Calculated properties

crystal  space group  functional  result
AsSTm  Pnma, no. 62  r²SCAN  average phonon wavenumber 172 1/cm; first-moment Debye temperature 330 K; widest phononic band gap 0 1/cm; ZPVE 32.0 meV per atom; heat capacity per unit mass at constant volume and 298 K 0.254 J/(g K)
BiO6SbZn2  R3, no. 146  r²SCAN  Bi-projected mean phonon frequency 100 1/cm; Zn-projected mean phonon frequency 174 1/cm; Sb-projected mean phonon frequency 233 1/cm; O-projected mean phonon frequency 415 1/cm
α-pentatantalum trisilicide  -  r²SCAN  Ta-projected mean phonon frequency 141 1/cm; Si-projected mean phonon frequency 338 1/cm
DyCo(CN)6 (dysprosium hexacyanocobaltate)  P63/mmc, no. 194  r²SCAN  Dy-projected mean phonon frequency 139 1/cm; Co-projected mean phonon frequency 359 1/cm; C-projected mean phonon frequency 746 1/cm; N-projected mean phonon frequency 546 1/cm
LiNbF6  R-3  r²SCAN  Li-projected mean phonon frequency 327 1/cm; Nb-projected mean phonon frequency 271 1/cm; F-projected mean phonon frequency 301 1/cm
TmBi2O4I  P4/mmm  r²SCAN  Tm-projected mean phonon frequency 119 1/cm; Bi-projected mean phonon frequency 114 1/cm; O-projected mean phonon frequency 388 1/cm; I-projected mean phonon frequency 74 1/cm
AgO2Sr  C2/m, no. 12  r²SCAN  Ag-projected mean phonon frequency 143 1/cm; Sr-projected mean phonon frequency 137 1/cm; O-projected mean phonon frequency 359 1/cm
BiCuYb  P63mc, no. 186  r²SCAN  Yb-projected mean phonon frequency 80 1/cm; Cu-projected mean phonon frequency 108 1/cm; Bi-projected mean phonon frequency 87 1/cm
As4Mg2SiSn  I-4, no. 82  r²SCAN+rVV10  Mg-projected mean phonon frequency 244 1/cm; Sn-projected mean phonon frequency 136 1/cm; Si-projected mean phonon frequency 336 1/cm; As-projected mean phonon frequency 164 1/cm
CaLaMgAl2Si3O12(OH)  P21/m  r²SCAN  Ca-projected mean phonon frequency 207 1/cm; La-projected mean phonon frequency 127 1/cm; Mg-projected mean phonon frequency 323 1/cm; Al-projected mean phonon frequency 426 1/cm; H-projected mean phonon frequency 1715 1/cm; Si-projected mean phonon frequency 597 1/cm
MgMnS4V  Imm2, no. 44  r²SCAN  Mg-projected mean phonon frequency 256 1/cm; Mn-projected mean phonon frequency 188 1/cm; V-projected mean phonon frequency 206 1/cm; S-projected mean phonon frequency 232 1/cm
CaV2O4  P21/c  r²SCAN+U  Ca-projected mean phonon frequency 240 1/cm; V-projected mean phonon frequency 293 1/cm; O-projected mean phonon frequency 442 1/cm